r²SCAN predicts that Au2ZrAl (Fm-3m, cubic) has a bare intraband plasma frequency ħω_p of 5.49 eV, a first (lowest) plasmon energy of 13.04 eV, a quasi-static Q_LSPR (−ε_1/ε_2) at 633 nm of 0.07, a solar-weighted absorptance of an optically thick sample of 43 %, a T_vis of a 10 nm film of 23 % and an absorptive part ε_2 of the interband dielectric function averaged from 800 to 2500 nm of 18.
r²SCAN gives FeB4 (Pnnm, orthorhombic) a bare intraband plasma frequency ħω_p of 2.99 eV, a lowest unscreened intraband plasma energy over electric-field directions of 2.41 eV, a first (lowest) plasmon energy of 9.16 eV, a solar-weighted absorptance of an optically thick sample of 58 %, a T_vis of a 10 nm film of 41 % and a bandwidth of hyperbolic dispersion of 0.00 eV.
r²SCAN predicts that V3Cr2Au (P4/mmm, tetragonal) has a bare intraband plasma frequency ħω_p of 3.48 eV, a lowest unscreened intraband plasma energy over electric-field directions of 3.08 eV, a first (lowest) plasmon energy of 12.93 eV, a solar-weighted absorptance of an optically thick sample of 42 %, a T_vis of a 10 nm film of 15 % and a bandwidth of hyperbolic dispersion of 0.00 eV.
r²SCAN+rVV10 gives In5Bi3 (I4/mcm, tetragonal) a bare intraband plasma frequency ħω_p of 4.21 eV, a lowest unscreened intraband plasma energy over electric-field directions of 3.79 eV, a quasi-static Q_LSPR (−ε_1/ε_2) at 633 nm of 1.3, a solar-weighted absorptance of an optically thick sample of 18 %, a T_vis of a 10 nm film of 13 % and an absorptive part ε_2 of the interband dielectric function averaged from 800 to 2500 nm of 107.
r²SCAN gives TlCu2Se2 (I4/mmm, tetragonal) a bare intraband plasma frequency ħω_p of 3.04 eV, a lowest unscreened intraband plasma energy over electric-field directions of 1.90 eV, a first (lowest) plasmon energy of 1.39 eV, an extent of the optically clear region above the plasmon energy of 0.39 eV, a solar-weighted absorptance of an optically thick sample of 62 % and a T_vis of a 10 nm film of 50 %.
r²SCAN gives Ag2Zn (P-3m1, trigonal) a bare intraband plasma frequency ħω_p of 9.27 eV, a lowest unscreened intraband plasma energy over electric-field directions of 8.68 eV, a quasi-static Q_LSPR (−ε_1/ε_2) at 633 nm of 3.2, a solar-weighted absorptance of an optically thick sample of 15 %, a T_vis of a 10 nm film of 43 % and a bandwidth of hyperbolic dispersion of 0.00 eV.
r²SCAN predicts that Sc4Rh2CuGa (R-3m) has a bare intraband plasma frequency ħω_p of 4.41 eV, a first (lowest) plasmon energy of 13.32 eV, a quasi-static Q_LSPR (−ε_1/ε_2) at 633 nm of 0.18, a solar-weighted absorptance of an optically thick sample of 42 %, a T_vis of a 10 nm film of 51 % and a bandwidth of hyperbolic dispersion of 0.00 eV.
r²SCAN+rVV10 predicts that La6As3SeS2 (C2/m, monoclinic) has a bare intraband plasma frequency ħω_p of 4.01 eV, a lowest unscreened intraband plasma energy over electric-field directions of 3.88 eV, a first (lowest) plasmon energy of 1.49 eV, an extent of the optically clear region above the plasmon energy of 0.46 eV, a solar-weighted absorptance of an optically thick sample of 57 % and a T_vis of a 10 nm film of 66 %.